Simulation summary

mBJ run on CaI₆Pb₂ [C2/m] finished: electron band mass = 0.56 m_0
r2SCAN+rVV10 run on BaSrAsBr [R3m] finished: average volume per atom = 35.2 Å³ per atom
r2SCAN with HSE06 band edges run on Ga₂P₄Sr₃ [C2/c], native gallium interstitial (Gaᵢ) (remark: further charges may be stable) finished: E(+1/+3) - E_VBM = 0.53 eV, E_CBM - E(+1/+3) = 1.25 eV, E(0/+1) - E_VBM = 1.54 eV, E_CBM - E(0/+1) = 0.23 eV
r2SCAN+rVV10 with HSE06 band edges run on P42/nmc HfO2(100) on R3m BaTiO3(11-20) finished: barrier height for holes going from HfO₂ to BaTiO₃ = -0.55 eV, barrier height for electrons going from BaTiO₃ to HfO₂ = 2.09 eV
DFT-r2SCAN run on Hf₅Si₄ [P4₁2₁2], (1 1 0) surface, outermost layer Hf₅Si₄, subsurface 2 Si finished: outward relaxation of surface Si atoms relative to the slab center = 0.12 Å
DFT-r2SCAN run on Heusler AlCo₂Ta, uniaxial [110] strain of -2.25% finished: wavenumber of the lowest-lying optical phonon at the Brillouin zone centre (negative if imaginary) = 202.0 cm⁻¹
r2SCAN+rVV10 run on RbYbS2 [R-3m] finished: relative change in magnetic moment per unit volumetric strain, (dM/M)/(dV/V) = -0.12, bulk modulus under hydrostatic loading = 46.6 GPa
r2SCAN+U run on IrNiO₄ [P2/c] finished: electron band mass = 1.90 m_0
r2SCAN with HSE06's shift run on Ge₆In₂₀Sb₂₁Se₅₃ glass (remark: a learned potential made the glass) finished: n (λ = 1550 nm) = 3.437
RPBE run on α-PdBi2 [C2/m], (100) surface finished: E_ad of C using RPBE = 4.727 eV, ΔE_CH₃* (RPBE) = 1.33 eV, RPBE adsorption energy difference ΔE_C − ΔE_CH₃ = 3.39 eV
MACE-MPA-0 (machine-learned potential) run on Sr2Au [Pnnm] finished: wavenumber of the lowest-lying optical phonon at the Brillouin zone centre (negative if imaginary) = 39.76 cm⁻¹
r2SCAN with HSE06 band edges run on ordered chalcopyrite zinc tin diphosphide, zinc vacancy defect (v_Zn), under the most favorable growth conditions for the defect (remark: further charges may be stable) finished: formation energy in the +2 charge state with the Fermi level at the valence band maximum = 1.44 eV, formation energy in the +1 charge state with the Fermi level at the valence band maximum = 1.65 eV, formation energy in the 0 charge state with the Fermi level at the valence band maximum = 2.17 eV, formation energy in the -1 charge state with the Fermi level at the valence band maximum = 3.21 eV, formation energy in the -2 charge state with the Fermi level at the valence band maximum = 3.50 eV
r2SCAN0 run on lithium fluoride finished: Debye temperature = 779 K; vs observed: Debye temperature = 734 K (from elastic constants measured near 0 K)
DFT-PBEsol run on Fe₃Pt₂ [I4/mmm], constrained to the Fe₃Co₂ lattice finished: D(E) averaged from about 0.2 eV below to about 0.2 eV above E_F = 1.066 states/eV per atom, near-E_F spin polarization = 3.30 %, largest local spin magnetic moment μ_spin = 2.015 μ_B, MAE (positive for easy axis) = -0.884 meV per atom, MAE density (easy axis if positive) = -12.94 MJ/m³, orbital part of the moment on the most strongly magnetic element = 0.020 μ_B
r2SCAN+U run on Ca₂InMoO₆ [P2₁/c] finished: AFM ordering temperature (T_N) = 8.3 K, T_MF = 11 K, Curie–Weiss temperature = 0.30 K, spin wave (SW) bandwidth W_SW = 7.3 meV, max. magnon speed = 2.2 km/s, minimum spin-wave velocity = 1.3 km/s
GFN1-xTB (tight binding) run on Al₄As₃P [P4̄m2] finished: wavenumber of the lowest-lying optical phonon at the Brillouin zone centre (negative if imaginary) = 54.73 cm⁻¹
DFT-r2SCAN run on BiF₁₂K₆ [R3̄] finished: magnetization M = 0.05 μB/atom
DFT-HSE06 run on tellurium [Pm3̄m], (0 0 1) surface, film 13.0 angstroms in thickness finished: work function Φ = 4.98 eV; vs observed: Te (hexagonal, P3121): work function = 4.95 eV
DFT-HSE06 run on C [Fd-3m], As on C's site next to Be on C's site finished: net magnetic moment of the defect with charge +1 = 0 μ_B, net magnetic moment of the defect with charge 0 = 1 μ_B, net magnetic moment of the defect with charge -1 = 0 μ_B
DFT-r2SCAN run on CN₂O₂V₂ [P3̄m1] finished: enthalpy of formation = -1.41 eV atom⁻¹
r2SCAN+SOC run on Au₂Ba [P6/mmm] finished: enthalpy of formation = -0.80 eV atom⁻¹
DFT-PBEsol run on HfO₈TaTi₂ [C2/m], constrained to the HfTaNb₂O₈ lattice finished: D(E) averaged from about 0.4 eV below to about 0.4 eV above E_F = 0.443 states/eV per atom, near-E_F spin polarization = 41.55 %, largest local spin magnetic moment μ_spin = 0.364 μ_B
DFT-r2SCAN run on Al₃Ca₃Ga [C2/m] finished: second-order elastic constant C44 = 41.2 GPa, second-order elastic constant C55 = 30.2 GPa, second-order elastic constant C66 = 28.2 GPa, second-order elastic constant C15 = 0.1 GPa, second-order elastic constant C25 = 2.8 GPa, second-order elastic constant C35 = 0.3 GPa
DFT-r2SCAN run on Zr3CoGa5 [P-62m] finished: color coordinate L* = 78, redness (a*) = 2, b* (CIELAB color) = 4, CIELAB chroma C* = 5
r2SCAN+D3(BJ)-ATM run on Ba₃SSe₃Sr [Pmmm] finished: static ε_r = 12.2
r2SCAN+rVV10 run on half-Heusler TmNiSb(110) on cubic SrO(100) finished: work of separation = 0.970 J m⁻², d_min (film–substrate) = 2.16 Å, interfacial dipole = 2.41 eV
DFT-r2SCAN run on B₄GeO₇ [Pmn2₁] finished: ⟨q_Bader⟩(Ge) = 1.44 e, ⟨q_Bader⟩(B) = 2.44 e, ⟨q_Bader⟩(O) = -1.60 e
r2SCAN with HSE06 band edges run on SrGaAlS4 [P4/nbm], Fe on Ga's site, in the growth that favours it most finished: formation energy in the +2 charge state with the Fermi level at the valence band maximum = 0.06 eV, formation energy in the +1 charge state with the Fermi level at the valence band maximum = -0.14 eV, formation energy in the 0 charge state with the Fermi level at the valence band maximum = 0.30 eV, formation energy in the -1 charge state with the Fermi level at the valence band maximum = 2.75 eV, formation energy in the -2 charge state with the Fermi level at the valence band maximum = 6.97 eV
DFT-r2SCAN run on NiPd11Zn4 [P-42m], neutral Zn vacancy, Zn-rich finished: formation enthalpy = 2.45 eV
DFT-HSE06 run on F₁₂PdRb₂Zn₃ [R3̄m] finished: calculated minimum vertical gap between the valence and conduction bands = 2.69 eV, calculated band gap in the presence of spin-orbit coupling = 2.67 eV
PET-OMat-S (machine-learned potential) run on As₄BeCdGe₂ [I4̄] finished: wavenumber of the lowest-lying optical phonon at the Brillouin zone centre (negative if imaginary) = 64.80 cm⁻¹, lattice thermal conductivity at room temperature, averaged over x, y and z = 11.21 W/m·K, 300 K lattice thermal conductivity (LTC) transverse to the c axis = 12.06 W/m·K, κ_ph ∥ c at room temperature = 9.508 W/m·K, average lattice thermal conductivity of the isotopically pure crystal at room temperature = 11.56 W/m·K
r2SCAN+rVV10 run on Ba2SbS3 [Immm] finished: bare conduction-electron plasma energy E_p = 2.80 eV, unscreened plasma energy (minimum over polarisation directions) = 0.23 eV, lowest volume plasmon energy E_p = 0.82 eV, photon-energy span of the clear window above the plasmon = 0.00 eV, solar absorptance of an opaque sample = 63 %, luminous transmittance of a 10 nm thick film = 76 %